Simulation summary

According to HSEsol, of the electrons alone, at long wavelengths, Cr2Ti2O7 in P-1, #2 has a refractive index of 2.311 and a birefringence of 0.123.